Simulation summary

Within r²SCAN+U shifted to the HSE06 gap, Na<sub>5</sub>Fe<sub>3</sub>F<sub>14</sub> (space group P2<sub>1</sub>/c) is found to have an absorption threshold for vertical transitions at α = 1 μm⁻¹ of 5.25 eV, a calculated onset energy in excess of the band gap E<sub>g</sub> of 0.58 eV, an absorption threshold for vertical transitions at α = 10 μm⁻¹ of 6.08 eV, an optical absorption coefficient for vertical transitions at a wavelength of 589 nm of 0.00 per μm and a theoretical maximum power conversion efficiency of a 0.5 μm thick solar cell from direct absorption of 0.0 %.
Within r²SCAN+rVV10, La<sub>3</sub>MgO (space group Cmmm) is found to have a reflectivity at 450 nm of 59 %, a reflectivity at 550 nm of 66 %, a reflectivity at 633 nm of 64 % and a reflectivity at 650 nm of 64 %.